{"compound": "ZrCrSi4C6", "space_group": "Pmm2, orthorhombic", "method": "HSE", "remark": "another spin order may be lower", "total magnetic moment per formula unit [μB]": 1.92}
{"compound": "stannite Cu2ZnSiTe4", "space_group": "I-42m", "method": "r²SCAN", "total magnetic moment per formula unit [μB]": 0.00}